Calculated properties

- monoclinic Zr₂Ti₄Au₃N₃ (C2/c, no. 15): DFT (r2SCAN) resistivity times mean free path along worst axis 46.9 ×10⁻¹⁶ Ω m²
- monoclinic CoSbTe (P2/m, no. 10): DFT (r2SCAN) resistivity times mean free path along worst axis 95.3 ×10⁻¹⁶ Ω m², spin polarisation of current 37 %